Computed values

1. tetragonal Ti₄RhZn (P4/mmm, No. 123): r²SCAN average QTAIM atomic volume of Rh 21.2 Å3, average QTAIM atomic volume of Zn 19.3 Å3
2. Ag2W2O7 (C2/m): r²SCAN average QTAIM atomic volume of Ag 19.3 Å3, average QTAIM atomic volume of W 10.8 Å3, average QTAIM atomic volume of O 16.2 Å3
3. hexagonal CaPdAl (P-62m, No. 189): r²SCAN average QTAIM atomic volume of Ca 13.6 Å3, average QTAIM atomic volume of Pd 31.6 Å3, average QTAIM atomic volume of Al 15.2 Å3
4. tetragonal La₄Ag₃ (I4/mmm, No. 139): r²SCAN average QTAIM atomic volume of La 30.5 Å3, average QTAIM atomic volume of Ag 28.6 Å3
5. cubic CuZn₇ (Fm-3m, No. 225): r²SCAN average QTAIM atomic volume of Cu 13.6 Å3, average QTAIM atomic volume of Zn 13.7 Å3
6. Th2Ni17-type Yb₂Co₁₇: r²SCAN average QTAIM atomic volume of Yb 14.1 Å3, average QTAIM atomic volume of Co 12.2 Å3
7. hexagonal Y₃Al (P6₃/mmc, No. 194): r²SCAN average QTAIM atomic volume of Y 22.6 Å3, average QTAIM atomic volume of Al 40.2 Å3
8. RaCl2·H2O (Pnma): r²SCAN average QTAIM atomic volume of Ra 29.6 Å3, average QTAIM atomic volume of O 17.6 Å3, average QTAIM atomic volume of H 2.6 Å3, average QTAIM atomic volume of Cl 34.1 Å3
9. tetragonal Co₄Ni₄Rh (I4/mmm, No. 139): r²SCAN average QTAIM atomic volume of Co 10.5 Å3, average QTAIM atomic volume of Ni 10.8 Å3, average QTAIM atomic volume of Rh 14.6 Å3
10. BaCo2Sn4O11 (C2/c): r2SCAN+U average QTAIM atomic volume of Ba 23.1 Å3, average QTAIM atomic volume of Co 10.2 Å3, average QTAIM atomic volume of Sn 10.0 Å3, average QTAIM atomic volume of O 13.1 Å3
11. tetragonal CaSbTe₂ (P4/mmm, No. 123): r2SCAN+rVV10 average QTAIM atomic volume of Ca 14.8 Å3, average QTAIM atomic volume of Sb 29.4 Å3, average QTAIM atomic volume of Te 41.2 Å3
12. monoclinic Rb₂ZrSi₂O₇ (P2₁/m, No. 11): r²SCAN average QTAIM atomic volume of Rb 24.0 Å3, average QTAIM atomic volume of Zr 10.1 Å3, average QTAIM atomic volume of Si 2.8 Å3, average QTAIM atomic volume of O 16.1 Å3
13. orthorhombic SbPSe₃ (Pnma, No. 62): r2SCAN+rVV10 average QTAIM atomic volume of Sb 25.5 Å3, average QTAIM atomic volume of P 15.3 Å3, average QTAIM atomic volume of Se 27.8 Å3
14. LiErSn (P63mc): r²SCAN average QTAIM atomic volume of Li 3.6 Å3, average QTAIM atomic volume of Er 19.2 Å3, average QTAIM atomic volume of Sn 44.7 Å3
15. orthorhombic YSc₃Pd₂ (Pmc2₁, No. 26): r²SCAN average QTAIM atomic volume of Y 17.7 Å3, average QTAIM atomic volume of Sc 13.3 Å3, average QTAIM atomic volume of Pd 36.4 Å3
16. monoclinic Sc₂Co₂Ge₂C (C2/m, No. 12): r²SCAN average QTAIM atomic volume of Sc 10.9 Å3, average QTAIM atomic volume of Co 12.7 Å3, average QTAIM atomic volume of Ge 19.9 Å3, average QTAIM atomic volume of C 12.6 Å3
17. monoclinic Li₃Y₂AcS₆ (C2/m, No. 12): r²SCAN average QTAIM atomic volume of Li 4.1 Å3, average QTAIM atomic volume of Y 14.4 Å3, average QTAIM atomic volume of Ac 23.8 Å3, average QTAIM atomic volume of S 33.5 Å3
18. Ba4SrCa5 (P4/mmm): r²SCAN average QTAIM atomic volume of Ba 45.6 Å3, average QTAIM atomic volume of Sr 34.0 Å3, average QTAIM atomic volume of Ca 63.9 Å3
19. PdPt9Sn2 (P4/mmm): r²SCAN average QTAIM atomic volume of Pd 13.9 Å3, average QTAIM atomic volume of Pt 16.7 Å3, average QTAIM atomic volume of Sn 13.3 Å3
20. monoclinic HgFe₂Cl₈ (C2/m, No. 12): r2SCAN+U+rVV10 average QTAIM atomic volume of Hg 19.9 Å3, average QTAIM atomic volume of Fe 11.2 Å3, average QTAIM atomic volume of Cl 31.2 Å3
21. Y5In2Si2 (Cmce): r²SCAN average QTAIM atomic volume of Y 17.9 Å3, average QTAIM atomic volume of In 40.3 Å3, average QTAIM atomic volume of Si 31.2 Å3
22. trigonal LiAgI₂ (P3m1, No. 156): r2SCAN+rVV10 average QTAIM atomic volume of Li 4.1 Å3, average QTAIM atomic volume of Ag 25.1 Å3, average QTAIM atomic volume of I 51.4 Å3
23. cubic BaMg₃ (Fm-3m, No. 225): r²SCAN average QTAIM atomic volume of Ba 31.7 Å3, average QTAIM atomic volume of Mg 30.1 Å3
24. tetragonal Sr₂FeO₃Cl (P4/nmm, No. 129): r2SCAN+U average QTAIM atomic volume of Sr 16.5 Å3, average QTAIM atomic volume of Fe 8.1 Å3, average QTAIM atomic volume of O 14.1 Å3, average QTAIM atomic volume of Cl 27.7 Å3